DFT results

crystal, space group, theory, remark, result
Ni3Ag2Cu3Pd4, "P3m1, trigonal", DFT-PBEsol, another spin order may be lower, magnetic moment per formula unit 2.44 μB
Heusler NbCo2Al, -, WC, -, magnetic moment 2.00 μB per formula unit
Ba2GeMoO6, "Fm-3m, cubic", r2SCAN+U, -, total spin moment 0.00 μB/formula unit
NbRu2Fe, "P4/mmm, tetragonal", rVV10, other calculations of this phase find no net moment, net moment 4.21 μB/formula unit